Calculated properties

* B6Nb2Ta in P6/mmm, hexagonal: r2SCAN resistivity–mean free path product along the worst axis 7.31 ×10⁻¹⁶ Ω m²
* Ca2Lu2OSn2 in I4/mmm, tetragonal: r2SCAN color coordinate L* 70, CIELAB red-green coordinate a* -6, b* -4, CIELAB chroma C* 7